DFT results

Compound; Method; Remark; Result
Hf0.57La0.43O1.78 glass; r²SCAN+rVV10; a learned potential made the glass; "harmonic phonon specific heat at 500 K 0.334 J/(g K); harmonic phonon specific heat at 600 K 0.343 J/(g K)"
Al0.79Ti0.21O1.6 glass; r²SCAN+rVV10; a learned potential made the glass; "harmonic phonon specific heat at 500 K 0.958 J/(g K); harmonic phonon specific heat at 600 K 1.01 J/(g K)"
amorphous Co64Zr17B12Fe7; DFT-r2SCAN; a learned potential made the glass; "harmonic phonon specific heat at 100 K 0.223 J/(g K); harmonic phonon specific heat at 150 K 0.299 J/(g K); harmonic phonon specific heat at 200 K 0.342 J/(g K); harmonic phonon specific heat at 250 K 0.367 J/(g K); harmonic phonon specific heat at 300 K 0.382 J/(g K); harmonic phonon specific heat at 400 K 0.400 J/(g K)"
Hf0.37La0.31Al0.25Si0.07O1.72 glass; r²SCAN+rVV10; a learned potential made the glass; "harmonic phonon specific heat at 100 K 0.148 J/(g K); harmonic phonon specific heat at 150 K 0.219 J/(g K); harmonic phonon specific heat at 200 K 0.274 J/(g K); harmonic phonon specific heat at 250 K 0.316 J/(g K); harmonic phonon specific heat at 300 K 0.348 J/(g K); harmonic phonon specific heat at 400 K 0.389 J/(g K)"
Sn0.67Al0.33O1.83 glass; r²SCAN+rVV10; a learned potential made the glass; "harmonic phonon specific heat at 100 K 0.159 J/(g K); harmonic phonon specific heat at 150 K 0.252 J/(g K); harmonic phonon specific heat at 200 K 0.328 J/(g K); harmonic phonon specific heat at 250 K 0.388 J/(g K); harmonic phonon specific heat at 300 K 0.433 J/(g K); harmonic phonon specific heat at 400 K 0.491 J/(g K)"
amorphous As26Se69S5; r²SCAN+rVV10; a learned potential made the glass; "harmonic phonon specific heat at 100 K 0.231 J/(g K); harmonic phonon specific heat at 150 K 0.273 J/(g K); harmonic phonon specific heat at 200 K 0.295 J/(g K); harmonic phonon specific heat at 250 K 0.306 J/(g K); harmonic phonon specific heat at 300 K 0.313 J/(g K); harmonic phonon specific heat at 400 K 0.320 J/(g K)"
As0.3Te0.26S0.24Se0.2 glass; r²SCAN+rVV10; a learned potential made the glass; "harmonic phonon specific heat at 500 K 0.308 J/(g K); harmonic phonon specific heat at 600 K 0.310 J/(g K)"
Si0.89Ba0.11O1.89 glass; r²SCAN+rVV10; a learned potential made the glass; "harmonic phonon specific heat at 100 K 0.241 J/(g K); harmonic phonon specific heat at 150 K 0.363 J/(g K); harmonic phonon specific heat at 200 K 0.466 J/(g K); harmonic phonon specific heat at 250 K 0.552 J/(g K); harmonic phonon specific heat at 300 K 0.625 J/(g K); harmonic phonon specific heat at 400 K 0.736 J/(g K)"
ZnGaInOx glass (Zn:Ga:In = 41:32:27); r²SCAN+rVV10; a learned potential made the glass; "harmonic phonon specific heat at 500 K 0.513 J/(g K); harmonic phonon specific heat at 600 K 0.528 J/(g K)"
Ge0.47Te0.27Se0.26 glass; r²SCAN+rVV10; a learned potential made the glass; "harmonic phonon specific heat at 100 K 0.209 J/(g K); harmonic phonon specific heat at 150 K 0.242 J/(g K); harmonic phonon specific heat at 200 K 0.257 J/(g K); harmonic phonon specific heat at 250 K 0.265 J/(g K); harmonic phonon specific heat at 300 K 0.269 J/(g K); harmonic phonon specific heat at 400 K 0.274 J/(g K)"
amorphous Sc50Ta50 oxide; r²SCAN+rVV10; a learned potential made the glass; "harmonic phonon specific heat at 500 K 0.457 J/(g K); harmonic phonon specific heat at 600 K 0.473 J/(g K)"
Fe0.59B0.32Hf0.09 glass; DFT-r2SCAN; a learned potential made the glass; "harmonic phonon specific heat at 100 K 0.189 J/(g K); harmonic phonon specific heat at 150 K 0.273 J/(g K); harmonic phonon specific heat at 200 K 0.328 J/(g K); harmonic phonon specific heat at 250 K 0.365 J/(g K); harmonic phonon specific heat at 300 K 0.391 J/(g K); harmonic phonon specific heat at 400 K 0.422 J/(g K)"
silicon boron oxynitride glass (Si0.77B0.23O0.79N0.73); r²SCAN+rVV10; a learned potential made the glass; "harmonic phonon specific heat at 100 K 0.215 J/(g K); harmonic phonon specific heat at 150 K 0.370 J/(g K); harmonic phonon specific heat at 200 K 0.510 J/(g K); harmonic phonon specific heat at 250 K 0.632 J/(g K); harmonic phonon specific heat at 300 K 0.738 J/(g K); harmonic phonon specific heat at 400 K 0.900 J/(g K)"
amorphous C65Si17N11H7 at 2.891 g/cm³; r²SCAN+rVV10; "a learned potential made the glass; the alloy has partly unmixed"; "harmonic phonon specific heat at 500 K 1.14 J/(g K); harmonic phonon specific heat at 600 K 1.27 J/(g K)"
amorphous Ta50Al50; DFT-r2SCAN; "a learned potential made the glass; some cells are partly ordered"; "harmonic phonon specific heat at 100 K 0.131 J/(g K); harmonic phonon specific heat at 150 K 0.172 J/(g K); harmonic phonon specific heat at 200 K 0.195 J/(g K); harmonic phonon specific heat at 250 K 0.209 J/(g K); harmonic phonon specific heat at 300 K 0.217 J/(g K); harmonic phonon specific heat at 400 K 0.226 J/(g K)"
hafnium silicon oxynitride glass (Hf0.62Si0.38O0.8N0.8); r²SCAN+rVV10; a learned potential made the glass; "harmonic phonon specific heat at 100 K 0.121 J/(g K); harmonic phonon specific heat at 150 K 0.181 J/(g K); harmonic phonon specific heat at 200 K 0.231 J/(g K); harmonic phonon specific heat at 250 K 0.272 J/(g K); harmonic phonon specific heat at 300 K 0.304 J/(g K); harmonic phonon specific heat at 400 K 0.349 J/(g K)"